HSE06 hybrid DFT run on CdPtGeO₅ in C2/c, Co_{Pt} finished: (-/0) defect level above the top of the valence band = 0.32 eV, (-/0) defect level below the bottom of the conduction band = 2.04 eV, (2-/-) defect level above the top of the valence band = 1.68 eV, (2-/-) defect level below the bottom of the conduction band = 0.68 eV
r²SCAN with HSE06 band edges run on TmAgSe₂ in P2₁2₁2₁, Mg_{Tm} (remark: 4f levels left out) finished: (-/0) defect level above the top of the valence band = 0.03 eV, (-/0) defect level below the bottom of the conduction band = 2.02 eV
DD-RSH-CAM run on BaSrGeS₄ in P2₁/m, V_{S}, Wyck. 4f, x/a = 0.5, y/b = 0.01, z/c = 0.25 (remark: further charges may be stable; By its imaginary polar vibration the perfect crystal would distort at 0 K, and these numbers are for the undistorted form) finished: (0/2+) defect level above the top of the valence band = 1.84 eV, (0/2+) defect level below the bottom of the conduction band = 2.47 eV
r2SCAN meta-GGA run on monoclinic zirconia in P2₁/c, nearest-neighbor Al_{Zr}–Mg_{Zr} pair (remark: the host may rearrange around Al_Zr–Mg_Zr(-1)) finished: (3-/-) defect level above the top of the valence band = 1.16 eV
DD-RSH-CAM run on Bi₄V₂O₁₁ in P1̄, Hᵢ finished: (0/+) defect level above the top of the valence band = 1.58 eV, (0/+) defect level below the bottom of the conduction band = 2.47 eV
DD-RSH-CAM run on MgZnSe₂ in Pna2₁, Hᵢ finished: (-/+) defect level above the top of the valence band = 2.29 eV, (-/+) defect level below the bottom of the conduction band = 1.62 eV
r²SCAN with HSE06 band edges run on wurtzite GaN in P63mc, Zr on Ga's site (remark: further charges may be stable) finished: (0/+) defect level above the top of the valence band = 3.17 eV, (0/+) defect level below the bottom of the conduction band = 0.03 eV
HSE06 hybrid DFT run on HfOS (hafnium oxysulfide) in P2₁3, Fe_{Hf} finished: (-/0) defect level above the top of the valence band = 0.33 eV, (-/0) defect level below the bottom of the conduction band = 3.68 eV, (2-/-) defect level above the top of the valence band = 1.97 eV, (2-/-) defect level below the bottom of the conduction band = 2.04 eV
r²SCAN with HSE06 band edges run on Mg₂GeSiN₄ in Pmn2₁, C_{N}, 4b (0.24, 0.81, 0.09) (remark: further charges may be stable) finished: (-/0) defect level above the top of the valence band = 1.85 eV, (-/0) defect level below the bottom of the conduction band = 2.12 eV
HSE06 hybrid DFT run on SrTeSe₂ in Pm, I_{Se}, Wyckoff site 2c, atomic coordinates -0.01, 0.25, 0.65 finished: (0/+) defect level above the top of the valence band = 0.94 eV, (0/+) defect level below the bottom of the conduction band = 0.00 eV
DD-RSH-CAM run on Sr₃GeO₅ in P4/ncc, V_{O}, Wyckoff site 4c, atomic coordinates 0.25, 0.25, 0.21 (remark: further charges may be stable) finished: (+/2+) defect level above the top of the valence band = 3.92 eV, (+/2+) defect level below the bottom of the conduction band = 2.39 eV, (0/+) defect level above the top of the valence band = 5.15 eV, (0/+) defect level below the bottom of the conduction band = 1.16 eV
HSE06 hybrid DFT run on Al₂GeSe in I4̄2d, Se_{Ge} (remark: further charges may be stable) finished: (0/2+) defect level above the top of the valence band = 1.28 eV, (0/2+) defect level below the bottom of the conduction band = 0.53 eV
HSE06 hybrid DFT run on a-TeO₂, H_{O}, mean value for the sites sampled (remark: this method failed its lab check; a learned potential made the glass) finished: (0/+) defect level above the top of the valence band = 2.86 eV, (0/+) defect level below the bottom of the conduction band = 1.07 eV, (-/0) defect level above the top of the valence band = 1.81 eV, (-/0) defect level below the bottom of the conduction band = 2.11 eV, (-/+) defect level above the top of the valence band = 2.33 eV, (-/+) defect level below the bottom of the conduction band = 1.59 eV
PBE0 run on InGaZnO4 in P2/m, Li on Zn's site next to N on O's site, an ordered alloy (remark: the host may rearrange around Li_Zn–N_O(+6); Li_Zn–N_O(+6) may not be converged; Li_Zn–N_O(+4) has rearranged away from the named sites; Li_Zn–N_O(+4) may not be converged) finished: (4+/6+) defect level above the top of the valence band = 0.68 eV
r2SCAN meta-GGA run on C (carbon) in Fd3̄m, nearest-neighbor Al_{C}–As_{C} pair (remark: at or just beyond a band edge in HSE06) finished: (2-/0) defect level above the top of the valence band = 4.73 eV
r²SCAN with HSE06 band edges run on K₂Ge(IO₃)₆ in R3̄, V_{O}, Wyck. 18f, x/a = 0.06, y/b = 0.54, z/c = 0.12 (remark: further charges may be stable) finished: (0/2+) defect level above the top of the valence band = 1.75 eV, (0/2+) defect level below the bottom of the conduction band = 2.78 eV
HSE06 hybrid DFT run on hexagonal La2O3 in P-3m1, Cr on La's site finished: (2+/3+) defect level above the top of the valence band = 0.98 eV, (2+/3+) defect level below the bottom of the conduction band = 4.30 eV, (+/2+) defect level above the top of the valence band = 1.27 eV, (+/2+) defect level below the bottom of the conduction band = 4.01 eV, (0/+) defect level above the top of the valence band = 2.82 eV, (0/+) defect level below the bottom of the conduction band = 2.46 eV
HSE06 hybrid DFT run on B₂CS in I4̄2d, Si_{B} finished: (0/+) defect level above the top of the valence band = 2.15 eV, (0/+) defect level below the bottom of the conduction band = 0.07 eV
r²SCAN+rVV10 with HSE06 band edges run on Mg₂Cd₃Se₅ in I4̄m2, Cd_{Se}, Wyckoff site 2c, atomic coordinates 0, 0.5, 0.25 finished: (+/2+) defect level above the top of the valence band = 1.43 eV, (+/2+) defect level below the bottom of the conduction band = 0.83 eV, (0/+) defect level above the top of the valence band = 1.54 eV, (0/+) defect level below the bottom of the conduction band = 0.72 eV
r²SCAN with HSE06 band edges run on CaZr2TeO8 in Cmmm, Ca vacancy (remark: further charges may be stable) finished: (0/2+) defect level above the top of the valence band = 0.71 eV, (0/2+) defect level below the bottom of the conduction band = 3.23 eV, (2-/-) defect level above the top of the valence band = 1.39 eV, (2-/-) defect level below the bottom of the conduction band = 2.55 eV
HSE06 hybrid DFT run on Ir₃Si₅ in P2₁/c, V_{Ir}, 4e site (0.05, 0.25, 0.26) finished: (-/0) defect level above the top of the valence band = 0.01 eV, (-/0) defect level below the bottom of the conduction band = 1.49 eV, (3-/-) defect level above the top of the valence band = 1.15 eV, (3-/-) defect level below the bottom of the conduction band = 0.35 eV
r²SCAN+rVV10 with HSE06 band edges run on Rb₂AgNbS₄ in Fddd, V_{Rb} (remark: further charges may be stable) finished: (-/0) defect level above the top of the valence band = 0.69 eV, (-/0) defect level below the bottom of the conduction band = 2.44 eV
r²SCAN with HSE06 band edges run on Li₃BO₃ (lithium orthoborate) in P2₁/c, Si_{B} finished: (-/+) defect level above the top of the valence band = 4.88 eV, (-/+) defect level below the bottom of the conduction band = 2.38 eV
HSE06 hybrid DFT run on fergusonite LaNbO4 in C2/c, Nb on La's site (remark: further charges may be stable) finished: (+/2+) defect level above the top of the valence band = 3.08 eV, (+/2+) defect level below the bottom of the conduction band = 2.29 eV, (0/+) defect level above the top of the valence band = 3.84 eV, (0/+) defect level below the bottom of the conduction band = 1.53 eV, (2-/0) defect level above the top of the valence band = 4.65 eV, (2-/0) defect level below the bottom of the conduction band = 0.72 eV
DD-RSH-CAM run on Ba7Zr(BO3)6 in R-3, N on O's site, site 18f at 0.04 0.15 0.38 finished: (0/+) defect level above the top of the valence band = 2.03 eV, (0/+) defect level below the bottom of the conduction band = 5.80 eV, (-/0) defect level above the top of the valence band = 3.70 eV, (-/0) defect level below the bottom of the conduction band = 4.13 eV
HSE06 hybrid DFT run on MgGa2SiN4 in I-42m, Zn on Ga's site finished: (0/+) defect level above the top of the valence band = 0.11 eV, (0/+) defect level below the bottom of the conduction band = 4.08 eV, (-/0) defect level above the top of the valence band = 0.63 eV, (-/0) defect level below the bottom of the conduction band = 3.56 eV
r²SCAN with HSE06 band edges run on YSi3N5 in P212121, N on Si's site, site 4a at 0.03 0.66 0.84 (remark: further charges may be stable) finished: (0/+) defect level above the top of the valence band = 2.26 eV, (0/+) defect level below the bottom of the conduction band = 2.88 eV, (-/0) defect level above the top of the valence band = 3.08 eV, (-/0) defect level below the bottom of the conduction band = 2.06 eV
HSE06 hybrid DFT run on Ga4AlSb5 in R3m, Mg on Ga's site, site 3a at 0 0 0.2 finished: (-/0) defect level above the top of the valence band = 0.02 eV, (-/0) defect level below the bottom of the conduction band = 0.94 eV
r²SCAN with HSE06 band edges run on SrCuTeF in P4/nmm, N on Te's site finished: (-/0) defect level above the top of the valence band = 0.69 eV, (-/0) defect level below the bottom of the conduction band = 1.85 eV
HSE06 hybrid DFT run on P₂Te₂O₉ in Cc, Sn_{Te}, on the 4a site, fractional coordinates 0.03, 0.47, 0.06 (remark: further charges may be stable) finished: (2-/0) defect level above the top of the valence band = 3.33 eV, (2-/0) defect level below the bottom of the conduction band = 1.74 eV
r²SCAN+rVV10 with HSE06 band edges run on SnGeTe₂ in R3m, F_{Te}, on the 3a site, fractional coordinates 0, 0, 0.78 (remark: further charges may be stable) finished: (-/+) defect level above the top of the valence band = 0.06 eV, (-/+) defect level below the bottom of the conduction band = 0.23 eV
r2SCAN meta-GGA run on a-TiO₂, Oᵢ, mean value for the sites sampled (remark: the same calculation in HSE06 failed its lab check; a learned potential made the glass) finished: (0/+) defect level above the top of the valence band = 0.93 eV, (-/0) defect level above the top of the valence band = 1.77 eV, (2-/-) defect level above the top of the valence band = 1.03 eV, (2-/0) defect level above the top of the valence band = 1.40 eV